DFT results

r2SCAN run on Ti3VC3 (#63) finished: 3d-projected local density of states at the Fermi level per eV per titanium atom = 0.32, 3d-projected local density of states at the Fermi level per eV per vanadium atom = 0.63, 2p-projected local density of states at the Fermi level per eV per carbon atom = 0.085
r2SCAN run on Ti2MnCu (#123) finished: 3d-projected local density of states at the Fermi level per eV per titanium atom = 1.04, 3d-projected local density of states at the Fermi level per eV per manganese atom = 0.46, 3d-projected local density of states at the Fermi level per eV per copper atom = 0.24
r2SCAN run on La3Rh6Ge5 (#59) finished: 5d-projected local density of states at the Fermi level per eV per lanthanum atom = 0.48, 4f-projected local density of states at the Fermi level per eV per lanthanum atom = 0.067, 4d-projected local density of states at the Fermi level per eV per rhodium atom = 0.34, 4s-projected local density of states at the Fermi level per eV per germanium atom = 0.031, 4p-projected local density of states at the Fermi level per eV per germanium atom = 0.29
r2SCAN run on CrRuRh2 (Pmm2) finished: 3d-projected local density of states at the Fermi level per eV per chromium atom = 0.69, 4d-projected local density of states at the Fermi level per eV per ruthenium atom = 1.02, 4d-projected local density of states at the Fermi level per eV per rhodium atom = 0.65
r2SCAN run on Zr3CuZn3 (#44) finished: 4d-projected local density of states at the Fermi level per eV per zirconium atom = 1.01, 3d-projected local density of states at the Fermi level per eV per copper atom = 0.12, 3d-projected local density of states at the Fermi level per eV per zinc atom = 0.018
r2SCAN run on BaAu5 (#191) finished: 5d-projected local density of states at the Fermi level per eV per barium atom = 0.83, 5d-projected local density of states at the Fermi level per eV per gold atom = 0.13
r2SCAN run on SrFeRuGe2 (I-4m2) finished: 4d-projected local density of states at the Fermi level per eV per strontium atom = 0.18, 3d-projected local density of states at the Fermi level per eV per iron atom = 0.67, 4d-projected local density of states at the Fermi level per eV per ruthenium atom = 0.58, 4s-projected local density of states at the Fermi level per eV per germanium atom = 0.022, 4p-projected local density of states at the Fermi level per eV per germanium atom = 0.16
r2SCAN+rVV10 run on V2WS6 (#12) finished: 3d-projected local density of states at the Fermi level per eV per vanadium atom = 0.49, 5d-projected local density of states at the Fermi level per eV per tungsten atom = 0.37, 3p-projected local density of states at the Fermi level per eV per sulfur atom = 0.11
r2SCAN run on LaZn2Si2 (#123) finished: 5d-projected local density of states at the Fermi level per eV per lanthanum atom = 0.42, 4f-projected local density of states at the Fermi level per eV per lanthanum atom = 0.13, 3d-projected local density of states at the Fermi level per eV per zinc atom = 0.013, 3p-projected local density of states at the Fermi level per eV per silicon atom = 0.23
r2SCAN run on In2GaSn3 (#12) finished: 5s-projected local density of states at the Fermi level per eV per indium atom = 0.077, 5p-projected local density of states at the Fermi level per eV per indium atom = 0.32, 4s-projected local density of states at the Fermi level per eV per gallium atom = 0.064, 4p-projected local density of states at the Fermi level per eV per gallium atom = 0.28, 5s-projected local density of states at the Fermi level per eV per tin atom = 0.054, 5p-projected local density of states at the Fermi level per eV per tin atom = 0.45
r2SCAN run on Mg3ZrNi8 (#156) finished: 4d-projected local density of states at the Fermi level per eV per zirconium atom = 0.68, 3d-projected local density of states at the Fermi level per eV per nickel atom = 0.83
r2SCAN run on Ta2Au (Fmmm) finished: 5d-projected local density of states at the Fermi level per eV per tantalum atom = 0.61, 5d-projected local density of states at the Fermi level per eV per gold atom = 0.11
r2SCAN run on ErCu4Ag (#216) finished: 5d-projected local density of states at the Fermi level per eV per erbium atom = 1.09, 3d-projected local density of states at the Fermi level per eV per copper atom = 0.18, 4d-projected local density of states at the Fermi level per eV per silver atom = 0.026
r2SCAN run on La2Pd9Al16 (#71) finished: 5d-projected local density of states at the Fermi level per eV per lanthanum atom = 0.55, 4f-projected local density of states at the Fermi level per eV per lanthanum atom = 0.070, 4d-projected local density of states at the Fermi level per eV per palladium atom = 0.12, 3p-projected local density of states at the Fermi level per eV per aluminum atom = 0.22
r2SCAN run on La2YRh4Ge3 (#115) finished: 5d-projected local density of states at the Fermi level per eV per lanthanum atom = 0.58, 4f-projected local density of states at the Fermi level per eV per lanthanum atom = 0.074, 4d-projected local density of states at the Fermi level per eV per yttrium atom = 0.56, 4d-projected local density of states at the Fermi level per eV per rhodium atom = 0.36, 4s-projected local density of states at the Fermi level per eV per germanium atom = 0.032, 4p-projected local density of states at the Fermi level per eV per germanium atom = 0.36
r2SCAN run on HfTaB2 (#38) finished: 5d-projected local density of states at the Fermi level per eV per hafnium atom = 0.46, 5d-projected local density of states at the Fermi level per eV per tantalum atom = 0.53, 2p-projected local density of states at the Fermi level per eV per boron atom = 0.073
r2SCAN run on IrPtZnAl (#99) finished: 5d-projected local density of states at the Fermi level per eV per iridium atom = 0.15, 5d-projected local density of states at the Fermi level per eV per platinum atom = 0.21, 3d-projected local density of states at the Fermi level per eV per zinc atom = 0.008, 3p-projected local density of states at the Fermi level per eV per aluminum atom = 0.13
r2SCAN run on WFe4Ge (#74) finished: 5d-projected local density of states at the Fermi level per eV per tungsten atom = 0.61, 3d-projected local density of states at the Fermi level per eV per iron atom = 0.48, 4s-projected local density of states at the Fermi level per eV per germanium atom = 0.024, 4p-projected local density of states at the Fermi level per eV per germanium atom = 0.12
r2SCAN+rVV10 run on La8PSe4S3 (#166) finished: 5d-projected local density of states at the Fermi level per eV per lanthanum atom = 0.70, 4f-projected local density of states at the Fermi level per eV per lanthanum atom = 0.15, 3p-projected local density of states at the Fermi level per eV per phosphorus atom = 0.060, 4p-projected local density of states at the Fermi level per eV per selenium atom = 0.066, 3p-projected local density of states at the Fermi level per eV per sulfur atom = 0.042
r2SCAN run on Ag2CuGeS4 (#31) finished: 4d-projected local density of states at the Fermi level per eV per silver atom = 0.40, 3d-projected local density of states at the Fermi level per eV per copper atom = 1.04, 4s-projected local density of states at the Fermi level per eV per germanium atom = 0.003, 4p-projected local density of states at the Fermi level per eV per germanium atom = 0.045, 3p-projected local density of states at the Fermi level per eV per sulfur atom = 0.80
r2SCAN run on Ca6Ag2In (#71) finished: 3d-projected local density of states at the Fermi level per eV per calcium atom = 0.53, 4d-projected local density of states at the Fermi level per eV per silver atom = 0.027, 5s-projected local density of states at the Fermi level per eV per indium atom = 0.016, 5p-projected local density of states at the Fermi level per eV per indium atom = 0.82
r2SCAN run on Co5Zn2SiB2 (P4/mbm) finished: 3d-projected local density of states at the Fermi level per eV per cobalt atom = 0.37, 3d-projected local density of states at the Fermi level per eV per zinc atom = 0.008, 3p-projected local density of states at the Fermi level per eV per silicon atom = 0.066, 2p-projected local density of states at the Fermi level per eV per boron atom = 0.060
r2SCAN run on Ca2NiAs2 (#12) finished: 3d-projected local density of states at the Fermi level per eV per calcium atom = 0.19, 3d-projected local density of states at the Fermi level per eV per nickel atom = 0.87, 4s-projected local density of states at the Fermi level per eV per arsenic atom = 0.010, 4p-projected local density of states at the Fermi level per eV per arsenic atom = 0.40
r2SCAN run on La2NiIr3As4 (#115) finished: 5d-projected local density of states at the Fermi level per eV per lanthanum atom = 0.40, 4f-projected local density of states at the Fermi level per eV per lanthanum atom = 0.095, 3d-projected local density of states at the Fermi level per eV per nickel atom = 1.00, 5d-projected local density of states at the Fermi level per eV per iridium atom = 0.47, 4s-projected local density of states at the Fermi level per eV per arsenic atom = 0.042, 4p-projected local density of states at the Fermi level per eV per arsenic atom = 0.25
r2SCAN run on La2IrPt3Sb4 (P-4m2) finished: 5d-projected local density of states at the Fermi level per eV per lanthanum atom = 0.43, 4f-projected local density of states at the Fermi level per eV per lanthanum atom = 0.074, 5d-projected local density of states at the Fermi level per eV per iridium atom = 0.80, 5d-projected local density of states at the Fermi level per eV per platinum atom = 0.20, 5s-projected local density of states at the Fermi level per eV per antimony atom = 0.042, 5p-projected local density of states at the Fermi level per eV per antimony atom = 0.23
r2SCAN run on Mg3CoAl3Ge2 (#189) finished: 3d-projected local density of states at the Fermi level per eV per cobalt atom = 0.31, 3p-projected local density of states at the Fermi level per eV per aluminum atom = 0.15, 4s-projected local density of states at the Fermi level per eV per germanium atom = 0.012, 4p-projected local density of states at the Fermi level per eV per germanium atom = 0.43
r2SCAN run on RhPd3Ge2 (Pmc21) finished: 4d-projected local density of states at the Fermi level per eV per palladium atom = 0.15, 4d-projected local density of states at the Fermi level per eV per rhodium atom = 0.51, 4s-projected local density of states at the Fermi level per eV per germanium atom = 0.035, 4p-projected local density of states at the Fermi level per eV per germanium atom = 0.21
r2SCAN run on W2Fe3Co (#194) finished: 5d-projected local density of states at the Fermi level per eV per tungsten atom = 0.82, 3d-projected local density of states at the Fermi level per eV per iron atom = 0.63, 3d-projected local density of states at the Fermi level per eV per cobalt atom = 0.74
r2SCAN run on La2Rh2O7 (Fd-3m) finished: 5d-projected local density of states at the Fermi level per eV per lanthanum atom = 0.033, 4f-projected local density of states at the Fermi level per eV per lanthanum atom = 0.008, 4d-projected local density of states at the Fermi level per eV per rhodium atom = 0.80, 2p-projected local density of states at the Fermi level per eV per oxygen atom = 0.15
r2SCAN+rVV10 run on Bi3Te2Se2 (#12) finished: 6s-projected local density of states at the Fermi level per eV per bismuth atom = 0.007, 6p-projected local density of states at the Fermi level per eV per bismuth atom = 0.58, 5s-projected local density of states at the Fermi level per eV per tellurium atom = 0.040, 5p-projected local density of states at the Fermi level per eV per tellurium atom = 0.15, 4p-projected local density of states at the Fermi level per eV per selenium atom = 0.097
r2SCAN+rVV10 run on BaBi2Sb (#12) finished: 5d-projected local density of states at the Fermi level per eV per barium atom = 0.23, 6s-projected local density of states at the Fermi level per eV per bismuth atom = 0.026, 6p-projected local density of states at the Fermi level per eV per bismuth atom = 0.38, 5s-projected local density of states at the Fermi level per eV per antimony atom = 0.034, 5p-projected local density of states at the Fermi level per eV per antimony atom = 0.36
r2SCAN run on Mg3Pd2PtIn3 (#189) finished: 4d-projected local density of states at the Fermi level per eV per palladium atom = 0.15, 5d-projected local density of states at the Fermi level per eV per platinum atom = 0.19, 5s-projected local density of states at the Fermi level per eV per indium atom = 0.086, 5p-projected local density of states at the Fermi level per eV per indium atom = 0.44